AgLa5S8 in I-4, no. 82 (temperature: 300) was studied in PET-MAD, anharmonic (SCPH), at 300 K, on a structure that the potential relaxed and DFT didn't, where its mean atomic volume at room temperature by SCPH with a machine-learned force field (MLFF) equals 24.32 Å³/atom and its vibrational entropy at room temperature from SCPH with a machine-learning potential equals 515 J/(mol K).

inverse perovskite InTi3N was studied in r2SCAN, quasi-harmonic to first order, at constant pressure, with the electrons' part, if any, where its C_P (r²SCAN, T = 300 K) equals 111.0 J/(mol K).

TiZr2As2 in P4/mbm, no. 127 was studied in r2SCAN, where its energy above the convex hull equals 109 meV per atom, its cohesive energy (E_coh) equals 5.44 eV/atom, its density of states at the Fermi level equals 0.36 per eV per atom, its γ_bare equals 4.25 mJ/(mol K²) and its density equals 6.88 g/cm^3.

Within r2SCAN, InMg2N in P63/mmc, no. 194 is found to have an energy above the convex hull of 52 meV per atom, a cohesive energy (E_coh) of 3.22 eV/atom, a density of states at the Fermi level of 0.26 per eV per atom, a γ_bare of 2.40 mJ/(mol K²) and a density of 4.34 g/cm^3.

Pd2PtIn in Pmmn was studied in r2SCAN, where its energy above the convex hull equals 28 meV per atom, its cohesive energy (E_coh) equals 4.52 eV/atom, its density of states at the Fermi level equals 0.39 per eV per atom, its γ_bare equals 3.64 mJ/(mol K²), its density equals 13.48 g/cm^3 and its E_form (SOC) equals -0.438 eV/atom.

Within r2SCAN, Ta2CAs in R3m, no. 160 is found to have an energy above the convex hull of 64 meV per atom, a cohesive energy (E_coh) of 7.20 eV/atom, a density of states at the Fermi level of 0.42 per eV per atom, a γ_bare of 3.92 mJ/(mol K²), a density of 13.19 g/cm^3 and an E_form (SOC) of -0.599 eV/atom.

Ag2Sr5 in C2/c, no. 15 was studied in r2SCAN, where its cohesive energy (E_coh) equals 2.27 eV/atom, its density of states at the Fermi level equals 0.85 per eV per atom, its γ_bare equals 14.07 mJ/(mol K²) and its density equals 3.74 g/cm^3.

Within r2SCAN, Al6AuLa2Si4 in R-3m, no. 166 is found to have an energy above the convex hull of 0.0 meV per atom, a cohesive energy (E_coh) of 4.44 eV/atom, a density of states at the Fermi level of 0.27 per eV per atom, a γ_bare of 8.2 mJ/(mol K²), a density of 4.57 g/cm^3 and an E_form (SOC) of -0.485 eV/atom.

AuMnO3 in P21/m, no. 11 was studied in r2SCAN+U, where its C_V,m at 50 K equals 16.0 J/(mol K), its C_V,m at 100 K equals 39.5 J/(mol K), its C_V,m at 200 K equals 73.0 J/(mol K), its C_V,m at 298 K equals 93.0 J/(mol K), its C_V,m at 600 K equals 114.5 J/(mol K) and its C_V,m at 1000 K equals 121.0 J/(mol K).

In5AuTe8 in C2, no. 5 was studied in r2SCAN+rVV10, where its entropy of lattice vibrations at 50 K equals 148 J/(mol K), its entropy of lattice vibrations at 100 K equals 314 J/(mol K), its entropy of lattice vibrations at 200 K equals 529 J/(mol K), its entropy of lattice vibrations at 298 K equals 662 J/(mol K), its entropy of lattice vibrations at 600 K equals 903 J/(mol K) and its entropy of lattice vibrations at 1000 K equals 1081 J/(mol K).

Within r2SCAN, Ag2Zn8Al in C2/m is found to have an energy above the convex hull of 48 meV per atom, a cohesive energy (E_coh) of 1.90 eV/atom, a density of states at the Fermi level of 0.28 per eV per atom, a γ_bare of 7.3 mJ/(mol K²) and a density of 7.75 g/cm^3.

Within PBEsol+DMFT, Co2FeHf3 in P-3m1, no. 164 (+4.5% shear strain between [11-20] and [1-100]) is found to have a γ of 23.832 mJ/(mol K²).

Within r2SCAN, CuRhCoTa in Pmmm, no. 47 is found to have an energy above the convex hull of 69 meV per atom, a cohesive energy (E_coh) of 5.73 eV/atom, a density of states at the Fermi level of 0.17 per eV per atom, a γ_bare of 1.56 mJ/(mol K²), a density of 12.91 g/cm^3 and an E_form (SOC) of -0.232 eV/atom.

Co6AlSi in P4/mmm was studied in r2SCAN, where its energy above the convex hull equals 18 meV per atom, its cohesive energy (E_coh) equals 4.82 eV/atom, its density of states at the Fermi level equals 0.41 per eV per atom, its γ_bare equals 7.76 mJ/(mol K²) and its density equals 7.73 g/cm^3.

Within r2SCAN, Mn3V2 in I4/mmm, no. 139 is found to have an energy above the convex hull of 0.0 meV per atom, a cohesive energy (E_coh) of 4.00 eV/atom, a density of states at the Fermi level of 0.37 per eV per atom, a γ_bare of 4.40 mJ/(mol K²) and a density of 6.45 g/cm^3.

Within PBEsol+DMFT, Hf3NbCN2 in I4mm is found to have a γ of 5.796 mJ/(mol K²).

Within PBEsol+DMFT, Ir3Ti in R-3m, no. 166 is found to have a γ of 6.816 mJ/(mol K²).

amorphous Hf50Mg28Zr22 oxide was studied in r2SCAN+rVV10 (remark: a learned potential made the glass), where its vibrational entropy S_vib at room temperature equals 2.31 k_B per atom and its phonon zero-point energy equals 68.6 meV per atom.

Within r2SCAN, Ga5Pd3La2 in Ibam, no. 72 is found to have an energy above the convex hull of 0.0 meV per atom, a cohesive energy (E_coh) of 4.29 eV/atom, a density of states at the Fermi level of 0.56 per eV per atom, a γ_bare of 13.2 mJ/(mol K²) and a density of 8.04 g/cm^3.

A (101)-oriented surface of RhCaAsF in P4/nmm, no. 129 (10.8 Å film) was studied in PBEsol+DMFT, where its γ equals 1.936 mJ/(mol K²).

Within r2SCAN, OsCdRa2O6 in Fm-3m, no. 225 is found to have an energy above the convex hull of 0.0 meV per atom, a cohesive energy (E_coh) of 4.94 eV/atom, a density of states at the Fermi level of 0.51 per eV per atom, a γ_bare of 12.1 mJ/(mol K²), a density of 9.45 g/cm^3 and an E_form (SOC) of -2.025 eV/atom.

Within r2SCAN, Sn2CaO5 in Cmcm, no. 63 is found to have an entropy of lattice vibrations at 50 K of 9.6 J/(mol K), an entropy of lattice vibrations at 100 K of 36.8 J/(mol K), an entropy of lattice vibrations at 200 K of 100.0 J/(mol K), an entropy of lattice vibrations at 298 K of 155.2 J/(mol K), an entropy of lattice vibrations at 600 K of 275.2 J/(mol K) and an entropy of lattice vibrations at 1000 K of 372.8 J/(mol K).

Within r2SCAN, ZnRhRuSb in F-43m, no. 216 is found to have an energy above the convex hull of 99 meV per atom, a cohesive energy (E_coh) of 4.20 eV/atom, a density of states at the Fermi level of 0.44 per eV per atom, a γ_bare of 4.16 mJ/(mol K²), a density of 10.85 g/cm^3 and an E_form (SOC) of -0.254 eV/atom.

Within r2SCAN, Am2SrK3O6 in C2/m, no. 12 is found to have an energy above the convex hull of 0.0 meV per atom, a cohesive energy (E_coh) of 4.71 eV/atom, a density of states at the Fermi level of 0.08 per eV per atom, a γ_bare of 2.4 mJ/(mol K²), a density of 6.30 g/cm^3 and an E_form (SOC) of -2.604 eV/atom.

NdMg12 in I4/mmm was studied in r2SCAN, where its C_V,m at 50 K equals 79 J/(mol K), its C_V,m at 100 K equals 195 J/(mol K), its C_V,m at 200 K equals 280 J/(mol K), its C_V,m at 298 K equals 303 J/(mol K), its C_V,m at 600 K equals 318 J/(mol K) and its C_V,m at 1000 K equals 322 J/(mol K).

Mn5Al in P-3m1 was studied in r2SCAN, harmonic, where its ratio of the frequencies just above and just below the lowest phonon gap in r2SCAN (1 for a gapless spectrum) equals 1.19, its ZPVE (r²SCAN) equals 33.3 meV per atom and its vibrational contribution to the entropy at 298 K using the r²SCAN functional equals 189.6 J/(mol K).

Ru4CoAu4 in I4/mmm (-3.6% biaxial strain in the (100) plane) was studied in PBEsol+DMFT, where its γ equals 65.448 mJ/(mol K²).

Within a learned potential, quasi-harmonic to first order, at constant pressure, on a structure that the potential relaxed and DFT didn't, Sn3Ca9Si4O16I8 in P1, no. 1 is found to have a heat capacity at constant pressure at 300 K by a learned potential of 816 J/(mol K).

GaPd5Se in P4/mmm, no. 123 was studied in r2SCAN, where its energy above the convex hull equals 23 meV per atom, its cohesive energy (E_coh) equals 4.08 eV/atom, its density of states at the Fermi level equals 0.54 per eV per atom, its γ_bare equals 8.89 mJ/(mol K²) and its density equals 10.2 g/cm^3.

Within r2SCAN+rVV10, MnOSe in Pnma, no. 62 is found to have a C_V,m at 50 K of 11.1 J/(mol K), a C_V,m at 100 K of 29.7 J/(mol K), a C_V,m at 200 K of 53.1 J/(mol K), a C_V,m at 298 K of 63.0 J/(mol K), a C_V,m at 600 K of 71.4 J/(mol K) and a C_V,m at 1000 K of 73.5 J/(mol K).

CoNiAg in I4mm was studied in PBEsol+DMFT, where its γ equals 102.69 mJ/(mol K²).

NiMn2Ti3P6O24 in R3, no. 146 was studied in r2SCAN+U, where its entropy of lattice vibrations at 50 K equals 32 J/(mol K), its entropy of lattice vibrations at 100 K equals 137 J/(mol K), its entropy of lattice vibrations at 200 K equals 374 J/(mol K), its entropy of lattice vibrations at 298 K equals 583 J/(mol K), its entropy of lattice vibrations at 600 K equals 1066 J/(mol K) and its entropy of lattice vibrations at 1000 K equals 1483 J/(mol K).